compound & symmetry & functional & result \\
\hline
3R-WS2 & R3m & rev-vdW-DF2 & volume of the conventional unit cell (hexagonal axes) 161.2 Å³; number of atoms in the cell 9; volume per atom 17.91 Å³ \\
Ag12In3Sn & P4/mmm & r2SCAN+D3(BJ) & cell volume 288.6 Å³; number of formula units Z 1 \\
double perovskite Gd2O6TiZn & - & r²SCAN & volume of the conventional unit cell (Z = 2) 232.8 Å³; volume per atom 11.64 Å³ \\
W5RuCd & P4/nmm & r²SCAN & unit cell volume (14 atoms) 227.1 Å³ \\
YPd2In & Fm-3m & GGA-PBEsol & conventional cell volume 299.6 Å³; number of atoms in the cell 16 \\
Hf2N4NbZr & P-6m2 & PET-MAD-S 1.6 (machine-learned potential) & unit cell volume 91.27 Å³; number of formula units Z 1 \\
Y3PdIn2Al3 & P-62m & optPBE-vdW & cell volume V 200.3 Å³; number of atoms in the cell 9; volume per atom 22.26 Å³ \\
Co5Ru & P-62m & MACE-MPA-0 (machine-learned potential) & volume of the unit cell (6 atoms) 68.35 Å³ \\
TeZn & P63mc & DFT-LDA & unit-cell volume 320.1 Å³; number of formula units Z 6 \\
MgPb3S2Se2 & I4/mmm & r²SCAN & cell volume (16 atoms) 419.2 Å³ \\
In2V2Te5 & P3m1 & r2SCAN+rVV10 & volume of the unit cell 260.9 Å³; number of formula units Z 1 \\
ordered Ge0.2Si0.8C & P3m1 & MACE-MPA-0 (machine-learned potential) & unit cell volume (10 atoms) 109.1 Å³ \\
ordered Ta0.5Nb0.5Co5 & C2/m & r2SCAN+rVV10 & unit cell volume 277.4 Å³; number of atoms in the cell 24; volume per atom 11.56 Å³ \\
ordered GeI1.5Br0.5 & R-3m & r2SCAN+rVV10 & cell volume (hexagonal axes, 36 atoms) 1237 Å³; volume per atom 34.35 Å³ \\
B6Sc2W & P63/mmc & r²SCAN & unit cell volume 166.7 Å³; number of formula units Z 2 \\
Al3CrFe4O12 & R3 & r2SCAN+U & volume of the conventional unit cell (hexagonal axes) 566.4 Å³; number of atoms in the cell 60 \\
BaCl6Cs2Sr & Fm-3m & r²SCAN & volume of the conventional unit cell 1581 Å³; number of formula units Z 4 \\
Ge2PdPtS8 & C2/m & r2SCAN+D3(BJ) & unit cell volume 459.2 Å³; number of formula units Z 2 \\
Cl6CuOsTl & C2 & r2SCAN+rVV10 & conventional cell volume 470.0 Å³; number of atoms in the cell 18 \\
In3BN4 & P-43m & MACE-MPA-0 (machine-learned potential) & unit cell volume 100.8 Å³; number of formula units Z 1 \\
GeInMg & F-43m & r²SCAN & unit cell volume (12 atoms) 290.4 Å³; volume per atom 24.20 Å³ \\
Cu3In2Li & P-3m1 & MACE-MPA-0 (machine-learned potential) & cell volume 225.0 Å³; number of formula units Z 2 \\
CaThH4 & P4/mmm & r²SCAN & unit cell volume (Z = 1) 79.74 Å³ \\
Mn2IrGa & F-43m & OFR2 & unit-cell volume (16 atoms) 203.7 Å³ \\
Cl6Cs3Rh & C2/m & r2SCAN+rVV10 & volume of the conventional unit cell (Z = 2) 655.6 Å³ \\
Al4As3N & Pmm2 & GFN1-xTB (tight binding) & conventional cell volume 149.1 Å³; number of atoms in the cell 8; volume per atom 18.64 Å³ \\
FeO5RuTi & P-1 & PBE+U & unit cell volume 181.8 Å³; number of atoms in the cell 16 \\
HfCu2 & I4/mmm & r²SCAN & volume of the conventional unit cell (Z = 2) 88.62 Å³ \\
Al4CrMoRu6 & Amm2 & GGA-PBEsol & volume of the conventional unit cell (Z = 2) 318.9 Å³ \\
B6Hf2Y & P6/mmm & r²SCAN & unit-cell volume (Z = 1) 95.13 Å³ \\
AlNbNi & Amm2 & r²SCAN & cell volume V 337.7 Å³; number of atoms in the cell 24 \\
BaCaO6SrW & Cm & r2SCAN+rVV10 & unit-cell volume (20 atoms) 284.4 Å³ \\